With PET-OMAD-S (machine-learned potential), we obtain for Ir2Rh2Cu (No. 8) (at 5 GPa) a lowest optical phonon at the zone centre (negative if imaginary) of 155.1 cm⁻¹.
Calculations on ZrFeRhGa (No. 216) (-0.75% biaxial strain in the (001) plane) with MACE-MPA-0 (machine-learned potential) yield a lowest optical phonon at the zone centre (negative if imaginary) of 154.5 cm⁻¹.
With HISS, we obtain for Ti6In2O (No. 164) a lowest optical phonon at the zone centre (negative if imaginary) of 121.5 cm⁻¹.
With HSE06+D3(BJ), we obtain for Te2O3F2 (P-1) (+2% biaxial strain in the (001) plane, other dimensions held) a lowest optical phonon at the zone centre (negative if imaginary) of 75.30 cm⁻¹.
Calculations on Ni3AgN (No. 221) (-1.5% biaxial strain in the (001) plane) with HSE06 hybrid DFT yield a lowest optical phonon at the zone centre (negative if imaginary) of 150.5 cm⁻¹.
With DFT (PBEsol), we obtain for MgAg2SiSe4 (I-4) (on the lattice of MgAg2SiS4) a lowest optical phonon at the zone centre (negative if imaginary) of -53.01 cm⁻¹, a mean electronic relative permittivity of 7.598, a long-wavelength refractive index (mean over directions) of 2.756 and a birefringence (extraordinary less ordinary index) of -0.081.
Calculations on zincblende beryllium telluride (+2.25% shear strain between [110] and [001]) with DFT (PBEsol) yield a lowest optical phonon at the zone centre (negative if imaginary) of 463.7 cm⁻¹, a mean electronic relative permittivity of 7.540 and a long-wavelength refractive index (mean over directions) of 2.746. In the lab, unstrained BeTe (F-43m) shows a refractive index of 2.65 (at 589 nm). In the lab, unstrained BeTe (zinc blende, F-43m) shows an electronic permittivity of 7 (298 K, infrared reflection).
Calculations on LuScAu2O6 (No. 10) with r2SCAN meta-GGA yield a lowest optical phonon at the zone centre (negative if imaginary) of 54.48 cm⁻¹.
With r2SCAN meta-GGA, we obtain for Zr2Te3SeCl4 (No. 8) (+3% shear strain between [100] and [010]) a lowest optical phonon at the zone centre (negative if imaginary) of 54.49 cm⁻¹.
Calculations on antiperovskite tetracobalt nitride (-3% biaxial strain in the (111) plane) with r2SCAN meta-GGA yield a lowest optical phonon at the zone centre (negative if imaginary) of 121.9 cm⁻¹.
With r2SCAN meta-GGA, we obtain for rhombohedral potassium iodate a lowest optical phonon at the zone centre (negative if imaginary) of 86.01 cm⁻¹.
Calculations on Sr2CdH6 (No. 225) with DFT (PBEsol) yield a lowest optical phonon at the zone centre (negative if imaginary) of -174.3 cm⁻¹ and a birefringence (extraordinary less ordinary index) of 0.000.